Computed values

Li2AgOsCl8 (P-1) by r²SCAN+rVV10 → electron density of states mass 8.9 m_e, effective density of conduction states at 300 K 6.7e+20 per cm³, distance to the next conduction band of its spin 0.01 eV, hole mass 2.3 m_e, hole density of states mass 4.6 m_e, effective density of valence states at 300 K 2.4e+20 per cm³
CdBeSe$_2$ (Pna2$_1$, no. 33), Be self-interstitial by HSE06 → transition level above valence band (+2/+1) 1.87 eV, transition level below conduction band (+2/+1) 0.95 eV, transition level above valence band (+1/0) 2.58 eV, transition level below conduction band (+1/0) 0.23 eV, transition level above valence band (0/-1) 2.64 eV, transition level below conduction band (0/-1) 0.18 eV
Sc$_3$AsTe$_2$ (C2/m, no. 12) by r²SCAN, quasi-harmonic to first order → mean linear thermal expansion at 300 K by r2SCAN 12.2 10⁻⁶/K, mean linear thermal expansion from 300 to 1000 K by r2SCAN 12.9 10⁻⁶/K, mean Grüneisen parameter at 300 K by r2SCAN 1.546, thermal pressure coefficient at 300 K by r2SCAN 2.58 MPa/K
Hf$_2$Sc$_2$IrNi$_2$Zn (R-3m, no. 166), SL with (m, n) = (2, 2) by PBEsol → volume 16.4 Å³/atom
Y$_3$TaO$_7$ (C222$_1$, no. 20), T = 300 K by r2SCAN → frequency below which heat is carried (50%) 60 cm-1, frequency below which heat is carried (90%) 210 cm-1
Sn$_2$Pb$_2$SSe$_2$Te (Pmm2, no. 25) by r2SCAN (remark: without LO-TO splitting) → top optical phonon 201 cm-1
FeGaCm3S7 (P63) by r2SCAN → nearest neighbours (Ga–S) 2.25 Å, nearest neighbours (Fe–S) 2.48 Å, nearest neighbours (Cm–S) 2.81 Å
Ba$_2$LaSbO$_6$ (C2/m, no. 12), fixed Ba$_2$LaBiO$_6$ cell by r2SCAN → lowest optical phonon at the zone centre (negative if imaginary) 33.31 cm⁻¹, mean electronic relative permittivity 4.009, long-wavelength refractive index (mean over directions) 2.002